DFT results

| Crystal | Symmetry | Case | Functional | Remark | Result |
|---|---|---|---|---|---|
| Ce(SO₄)₂·4H₂O | Fddd | conduction-band electrons | HSE06 + SOC | The electrons are so heavy that they may hop rather than move in bands, which the calculation assumes | thermopower at 900 K for a doping level of 1e+18 cm⁻³ -895 μV K⁻¹; thermopower at 900 K for a doping level of 1e+19 cm⁻³ -697 μV K⁻¹; thermopower at 900 K for a doping level of 1e+20 cm⁻³ -498 μV K⁻¹; thermopower at 900 K for a doping level of 1e+21 cm⁻³ -297 μV K⁻¹ |
| Y3Ni4Ga4 | I-43m | - | r2SCAN | - | n(Ga 4p) per atom summed over filled states 2.5; mean energy of the filled gallium 4p states measured from the Fermi level -2.65 eV |
| MgBe₃S₂Te₂ | R3m | - | PET-OMAD-S (machine-learned potential) | - | volume 20.1 Å³/atom |
| RhRuTe4 | P21/c | - | r2SCAN | - | unscreened plasma energy of the conduction electrons 2.66 eV; smallest principal value of unscreened ħω_p 2.31 eV; energy of the lowest plasmon mode 6.01 eV; solar absorptance αs (opaque) 55 %; light transmittance τv of a 10 nm layer 20 %; bandwidth of hyperbolic dispersion 0.00 eV |
| Ga₅Ge | Cmmm | - | r2SCAN | - | gallium 4s density of states at the Fermi energy per eV per gallium atom 0.11; gallium 4p density of states at the Fermi energy per eV per gallium atom 0.23; germanium 4s density of states at the Fermi energy per eV per germanium atom 0.072; germanium 4p density of states at the Fermi energy per eV per germanium atom 0.34 |
| Ca2PtGa3 | P63/mmc | - | r2SCAN | metallic, and in good metals electrons carry most of the heat | Pugh ratio (K/G) 1.52; vl 4.64 km s⁻¹; transverse speed of sound 2.74 km s⁻¹; average sound velocity 3.04 km s⁻¹; θD 338 K; amorphous limit of the lattice thermal conductivity 0.79 W/(m·K) |
| SnSi₄Ge₂C | Pm | - | HSE06 | - | volume 19.4 Å³/atom |
| Pr2ReO5 | I4/m | - | r2SCAN | - | NN Re–O separation 1.92 angstrom; NN Pr–O separation 2.39 angstrom |
| TaCo₃Ga₂ | P3̄m1 | - | r²SCAN+rVV10 | - | current spin polarisation (positive for majority spin) 91 %; rms electron velocity at the Fermi level 3.18 10⁵ m/s; min. plasma freq. over all directions 2.02 eV; resistivity × mean free path (ρλ) 40.7 10⁻¹⁶ Ω m²; best-axis ρλ product 39.7 10⁻¹⁶ Ω m²; product of bulk resistivity and mean free path along the least favourable axis 41.2 10⁻¹⁶ Ω m² |
| FeBe₃ | P4/mmm | ε_[110] = -1.6%, uniaxial | r²SCAN-L | not the ground state; doubtful: it relaxed to a cell whose proportions differ from the given one's by over 8% | average DOS within approximately ±0.4 eV of the Fermi level 0.407 states/eV per atom; largest atomic spin magnetic moment 1.465 μB; strain energy 1.143 meV per atom; axial stress under uniaxial loading (tensile positive) -3.203 GPa |
| NaNdGa₄S₈ | Fddd | - | r2SCAN | - | formation energy from the elements -1.22 eV/atom |
| NiP₄O₁₁ | P1̄ | - | r²SCAN+U | - | elastic tensor component C24 2.4 GPa; elastic tensor component C25 4.2 GPa; elastic tensor component C26 -2.5 GPa; elastic tensor component C34 8.0 GPa; elastic tensor component C35 9.2 GPa; elastic tensor component C36 -2.1 GPa |
| Nb₂GaN | P6₃/mmc | - | r2SCAN | - | volume-normalised absorption cross-section of a small spherical particle in water over 400–700 nm 9.2 μm²/μm³; volume-normalised absorption cross-section of a small spherical particle in water over 700–1350 nm 3.5 μm²/μm³ |
| 1L-HfNI/1L-MoSe₂ | - | - | r²SCAN+rVV10 | - | binding energy per unit area 16.20 meV Å⁻²; interlayer distance 3.721 angstrom; interfacial dipole -0.085 eV |
| RbAg3HfSe4 | P-43m | - | r²SCAN+rVV10 | - | convex hull distance ΔE_hull 97 meV per atom; cohesive energy 3.87 eV/atom; density 5.44 g/cc; energy of formation including the spin-orbit interaction -0.774 eV/atom |
| KAg₂SbS₄ | I4̄2m | - | r²SCAN+rVV10 shifted to the HSE06 gap | - | calculated absorption edge offset above Eg 1.20 eV; absorption threshold for vertical transitions at α = 10 μm⁻¹ 2.61 eV; direct-transition absorption coefficient α(589 nm) 0.00 per μm; maximum theoretical PV efficiency for a 0.5-micrometer-thick absorber (direct absorption only) 5.7 % |
| MnInF₄ | P1̄ | - | r²SCAN+U | - | modulus of rigidity 26.1 GPa; elastic modulus 71.6 GPa; Poisson's coefficient ν 0.37; density 5.35 g/cc; bulk modulus (K) 88.5 GPa; AU 3.1 |
| KNaNpBr6 | P-31c | - | r²SCAN+rVV10 | - | NV (300 K) 5.9e+20 cm^-3; E(VB) − E(VB−1) in the spin channel of the valence-band maximum 0.00 eV; depth of the opposite-spin valence-band top below the VBM 0.63 eV |
| Y4Zn3Sn | R-3m | - | r2SCAN | - | wavelength of the reflectance dip 460 nm; R at the reflectance dip 51 % |
| AgZnInTe₃ | Cm | - | r²SCAN+rVV10 | - | Ag-projected mean phonon frequency 81 cm⁻¹; Zn-projected mean phonon frequency 134 cm⁻¹; In-projected mean phonon frequency 116 cm⁻¹; Te-projected mean phonon frequency 110 cm⁻¹ |
| YCmO₄ | R3̄m | - | r2SCAN | - | spectral reflectance R(λ) at 450 nm 12 %; spectral reflectance R(λ) at 550 nm 27 %; spectral reflectance R(λ) at 633 nm 28 %; spectral reflectance R(λ) at 650 nm 27 % |
| HgCd₂Se₃ | Cc | sodium at the cadmium position (Na_Cd) | the study of a defect (r²SCAN+rVV10, against HSE06's band edges) | - | defect formation energy at mid-gap under the most favorable growth conditions 0.81 eV; defect formation energy E_f (most stable site, EF at mid-gap, growth conditions favoring the defect) 0.80 eV |
| FeAl₃ | P4₂/mnm | carbon at the aluminum position (C_Al), 4c (0, 0.5, 0) | r²SCAN with HSE06 band edges | - | charge-state transition level (0/+) referenced to the VBM 0.65 eV; charge-state transition level (0/+) under the CBM 0.01 eV |
| Hg₄SSe₂Te | P4̄m2 | - | r2SCAN | - | formation energy from the elements -0.20 eV/atom |